| formula | space group | functional | result |
|---|---|---|---|
| NaHgReO4 | Cmcm | r2SCAN+rVV10 | me* along c 2.4 m₀; me*[100] 2.5 m₀; conduction-band effective mass along b 3.3 m₀ |
| MnInSn2S5 | P21 | r2SCAN+rVV10 | electron effective mass along a direction 8° from [10−1] 1.9 m₀; me* (31° from a*) 2.2 m₀; conduction-band effective mass along b 3.6 m₀ |
| Se2Br | C2/m | r2SCAN+rVV10 | conduction-band effective mass along b 0.16 m₀; electron effective mass along [10−1] 0.72 m₀; electron effective mass at 23° from the normal to the ab plane 1.6 m₀ |